First-principles data

- cubic PtSi (space group #221): r²SCAN volume of the conventional unit cell (Z = 1) 28.46 Å³
- CdI2-type MgI2 (space group P-3m1): r²SCAN+rVV10 volume of the conventional unit cell (3 atoms) 102.8 Å³, volume per atom 34.28 Å³
- triclinic CoGa3Ge2Ru2 (space group #2): PBE volume of the conventional unit cell (Z = 2) 238.6 Å³, volume per atom 14.91 Å³
- tetragonal RhTi (space group #123): PBE volume of the conventional unit cell (2 atoms) 29.96 Å³
- trigonal HfScSe5Y (space group #156): r²SCAN+rVV10 volume of the conventional unit cell (8 atoms) 208.2 Å³
- hexagonal Fe5GeZr (space group #194): r²SCAN volume of the conventional unit cell 386.1 Å³, number of atoms in the cell 28
- tetragonal Cl3LaSiSr2 (space group #123): r²SCAN volume of the conventional unit cell (7 atoms) 223.4 Å³
- monoclinic Cl6Cs2KPm (space group #14): r²SCAN+rVV10 volume of the conventional unit cell (20 atoms) 695.6 Å³
- zinc-blende GaP (space group F-43m): r²SCAN volume of the conventional unit cell (Z = 4) 161.7 Å³
- Ti2GeSi2 (space group Immm): LDA volume of the conventional unit cell 148.4 Å³, number of formula units Z 2
- rhombohedral As2Na4Sr (space group #166): mBEEF volume of the conventional unit cell (hexagonal axes, Z = 3) 529.9 Å³, volume per atom 25.23 Å³
- tetragonal Po2Rb6S (space group #139): r²SCAN+rVV10 volume of the conventional unit cell 867.8 Å³, number of atoms in the cell 18
- cubic Al12Ru (space group #204): r²SCAN volume of the conventional unit cell (26 atoms) 416.0 Å³
- orthorhombic lead titanium oxide (PbTiO3) (space group #38): AM05 volume of the conventional unit cell (10 atoms) 123.9 Å³
- chalcopyrite In0.5Ga0.5P: r²SCAN+D3(BJ) volume of the conventional unit cell 360.4 Å³, number of atoms in the cell 16
- orthorhombic BaCaO7Ta2 (space group #71): r²SCAN volume of the conventional unit cell 618.2 Å³, number of atoms in the cell 44